Computed values

Q: What does HSE06 give for the point defect Al_Si in stannite HgCu2SiTe4 in I-42m?
A: The charge-state transition level (0/1-) referenced to the VBM is 0.02 eV and the charge-state transition level (0/1-) under the CBM is 0.82 eV.

Q: What does r2SCAN+SOC give for Pd3Ni in I4/mmm?
A: The anisotropy field Ba is 3.4 T, the magnetic hardness parameter κ is 2.06, the theoretical limit of the magnetic energy product (BH)_max is 32 kJ/m³ and the spin magnetisation is 0.40 T.

Task: estimate the HSE06+BSE result for LaAlTiO5 in C2/c (remark: doubtful).
Answer: EB of the lowest-lying direct exciton 0.923 eV and 589 nm refractive index with excitonic contributions included 2.075

Task: estimate the r2SCAN+U result for CaMg14VO16 in P4/mmm.
Answer: convex hull distance ΔE_hull 43 meV/atom and ρ 3.68 g/cm^3

Task: estimate the r²SCAN result for the (001) surface of Ga4Au2Ca3 in C2/m (Ga termination above Ca and, on the other side, Au termination above CaGa).
Answer: mean surface energy γ 0.77 J/m^2 and mean direction-averaged surface stress (tensile positive) -0.1 N/m

Q: What does PBEsol give for the (101) surface of Ni4Rh5 in I4/mmm (6.6 Å film)?
A: The average DOS within approximately ±0.2 eV of the Fermi level is 1.772 states/eV per atom, the spin polarization P close to the Fermi level is -2.29 % and the maximum spin magnetic moment on a single atom is 0.507 μB.

Q: What does r²SCAN give for GaPrTeO6 in P-31c?
A: The valence-band separation Ev1 − Ev2 is 0.00 eV.

Task: estimate the r2SCAN+rVV10 result for the (001) surface of BiErCl6 in C2.
Answer: surface formation energy 0.1 J/m^2

Task: estimate the HSE06 result for orthorhombic ZrCaO3 in Pnma (at 8 GPa).
Answer: distance from O to its farthest first-shell neighbor 2.401 Å and relative volume change -4.360 %

Q: What does r²SCAN give for the point defect Zn_Au in AuMoV2 in P4/mmm (1 in 8)?
A: The energy of substitution is 0.0 eV.

Q: What does r²SCAN give for TlP5 in Pmc21?
A: The second-order elastic constant C11 is 137 GPa, the second-order elastic constant C12 is 5.7 GPa, the second-order elastic constant C13 is 4.9 GPa, the second-order elastic constant C22 is 25.7 GPa, the second-order elastic constant C23 is 9.5 GPa and the second-order elastic constant C33 is 48.2 GPa.

Task: estimate the BLYP result for rock-salt NaF.
Answer: long-wavelength transverse optical (TO) phonon frequency 221 cm⁻¹
In the lab, it shows a zone-centre TO phonon of 246 cm⁻¹ (far-infrared spectroscopy).